Calculated properties

At the ensemble Monte Carlo (on r2SCAN's valleys corrected by HSE06, with an input set by hand) level, ordered GaSe0.5S0.5 in P-6m2 (bands: hse06, direction: fastest, kelvin: 300, field: 20, length: 50, mass: 0.27) (remark: with an input chosen by hand) shows a Monte Carlo electron mobility along the field of 190 cm²/(V s).